r2SCAN+rVV10 gives C8H2Cl2O4Zn in P2_1/c a monolayer strain on release from the crystal of 0.0 %, a centre-to-centre layer separation in the crystal of 16.71 Å and a closest interlayer contact distance of 3.43 Å.
r2SCAN+rVV10 predicts that C (carbon) in R-3m has a monolayer strain on release from the crystal of 0.0 %, a centre-to-centre layer separation in the crystal of 3.44 Å and a closest interlayer contact distance of 3.34 Å.